Q: What does r2SCAN give for Rb6OTe2 (P-3m1)?
A: The cell volume V is 336.2 Å³ and the number of atoms in the cell is 9.

Task: estimate the HSE06 result for hexagonal delafossite CuO₂Sc.
Answer: volume of the conventional unit cell (Z = 2) 102.2 Å³

Task: estimate the r2SCAN result for AsIrNaO₆ (#163).
Answer: conventional cell volume (Z = 2) 220.7 Å³

Task: estimate the HSE06 result for Mo₃Si₂V₃ (#155).
Answer: unit cell volume (hexagonal axes) 322.1 Å³ and number of atoms in the cell 24